VF2 (Pa-3) | PBE | conventional cell volume (12 atoms) 138.6 Å³